DFT results

## sodium phosphide NaP (P2₁2₁2₁, orthorhombic)
r²SCAN results
r2SCAN gap without the coupling: 1.19 eV

## Y3PtZn2 (P4/mmm)
PBEsol results
lowest optical phonon at the zone centre (negative if imaginary): 69.45 cm⁻¹